Task: estimate the r2SCAN with HSE06 band edges result for Ni2In3 on F-terminated diamond(111) (remark: this method failed its lab check).
Answer: n-type barrier height 0.71 eV and p-type barrier height 4.58 eV

Task: estimate the r2SCAN+rVV10 with HSE06 band edges result for 1L PdSe₂ supported on Co(10-10) (remark: the sheet didn't stay whole; this method failed a lab check: a barrier's change between two contacts, against spectra).
Answer: n-type barrier height 1.12 eV and p-type barrier height 1.13 eV